Task: estimate the DFT-r2SCAN result for Sm2SCl4 (C2/c, no. 15) (remark: 4f levels left out).
Answer: formation energy relative to the convex hull 2 meV per atom and calculated density 4.61 g cm⁻³

Q: What does DFT-r2SCAN give for CuAu2F8 (P2_1/c, no. 14) (at 300 K)?
A: The median group velocity of heat-carrying phonons along the direction of lowest thermal conductivity is 0.82 km s⁻¹ and the median lifetime of the phonons responsible for heat conduction along the hardest heat-flow direction is 8.3 ps.

Task: estimate the r2SCAN+rVV10 with HSE06 band edges result for N substituting for S (N(S)) in zirconium trisulfide (P2_1/m, no. 11) (site 2e at 0.63 0.25 0.83).
Answer: free-to-bound emission linewidth at 300 K (hole capture in charge state -1) 0.40 eV

Q: What does DFT-HSE06 give for EuZnAsF (P4/nmm)?
A: The theoretical bandgap energy is 1.34 eV.

Q: What does DFT-r2SCAN give for Ni8Rh6Zn (P-1)?
A: The Vzz at the Zn nucleus is 2.08 ×10²¹ V/m², the EFG asymmetry parameter η at the Zn site is 0.33, the magnitude of the Zn quadrupole coupling constant is 6.14 MHz and the frequency of the uppermost Zn NQR line is 1.81 MHz.

Q: What does DFT-r2SCAN give for Mg2RuSi2 (C2/m, no. 12)?
A: The volume per atom is 16.8 Å³ per atom.

Task: estimate the DFT-r2SCAN result for LaSc2S4 (Cmcm, no. 63).
Answer: Bader partial charge averaged over La sites 1.86 e, Bader partial charge averaged over Sc sites 1.79 e and Bader partial charge averaged over S sites -1.36 e

Task: estimate the DFT-r2SCAN result for ScNb2B4 (Immm).
Answer: bare conduction-electron plasma energy Ep 4.58 eV, minimum unscreened ħω_p over polarizations 3.40 eV, ħω of the lowest plasmon 21.78 eV, total solar absorptance of an opaque surface 47 %, luminous transmittance T_lum for a 10 nm thin film 24 % and hyperbolic window width 0.00 eV

Q: What does r2SCAN+rVV10 with HSE06 band edges give for monolayer PbI2 stacked on monolayer GeH (remark: this method failed a lab check: barrier for holes)?
A: The band offset VBM(bottom layer) − VBM(top layer) is 1.67 eV.

Task: estimate the DFT-r2SCAN result for IrPt7 (Fm-3m).
Answer: C11 362 GPa, C12 247 GPa and C44 80.6 GPa

Q: What does DFT-HSE06 give for Ba3PaF10 (Cmcm, no. 63)?
A: The size of the largest magnetic moment inside any protactinium atomic sphere is 0.80 Bohr magnetons.

Task: estimate the r2SCAN+rVV10 result for NaBaNpBr6 (P-31c, no. 163).
Answer: formation energy relative to the convex hull 78 meV per atom, cohesive energy 3.95 eV/atom, calculated density 4.43 g cm⁻³ and energy of formation including the spin-orbit interaction -2.012 eV/atom